r2SCAN gives UWN2 [Pnma] a total magnetic moment of 1.89 μB per formula unit.